ZrTiO4 (#12) by r2SCAN => volume of the unit cell 319.7 Å³, number of atoms in the cell 24
(C2H4O2)2(Cl2) (P-1) by r²SCAN+D4 => volume of the conventional unit cell (Z = 1) 212.9 Å³
Sn8Ge3Si (#81) by r2SCAN => volume of the conventional unit cell 379.3 Å³, number of formula units Z 1, volume per atom 31.61 Å³
tetragonal TlInSe2 (I4/mcm) by r²SCAN+D3 => cell volume 448.0 Å³, number of atoms in the cell 16, volume per atom 28.00 Å³